PBEsol run on CuInO (space group Cmme, No. 67) finished: volume of the unit cell (12 atoms) = 204.3 Å³